First-principles data

## Li3Mn2Br8 (C2/m, #12)
DFT-HSE06 results
theoretical spin-resolved band gap (one channel): 5.27 eV

## Tl3Mn2Br8 (C2/m, #12)
DFT-HSE06 results
theoretical spin-resolved band gap (one channel): 4.56 eV

## Li4AgCu3F12 (Im-3, #204)
DFT-HSE06 results
theoretical spin-resolved band gap (one channel): 4.96 eV

## Rb2HgZn3F12 (P2_1/m, #11)
DFT-HSE06 results
theoretical spin-resolved band gap (one channel): 5.36 eV

## Rb3LiZn2F9 (P-3m1, #164)
DFT-HSE06 results
theoretical spin-resolved band gap (one channel): 8.21 eV

## TlNiAtO6 (P312, #149)
DFT-HSE06 results
theoretical spin-resolved band gap (one channel): 0.53 eV

## Cu3FeSe4 (P-43m, #215)
DFT-HSE06 results
theoretical spin-resolved band gap (one channel): 1.76 eV

## RbLi4Zn3F12 (Im-3, #204)
DFT-HSE06 results
theoretical spin-resolved band gap (one channel): 7.79 eV

## CuZn2MnS4 (I-42m)
DFT-HSE06 results
theoretical spin-resolved band gap (one channel): 3.73 eV

## Ag4BiF10 (I4/m, #87)
DFT-HSE06 results
theoretical spin-resolved band gap (one channel): 5.30 eV

## CoFeS4 (P2/m, #10)
DFT-HSE06 results
theoretical spin-resolved band gap (one channel): 2.45 eV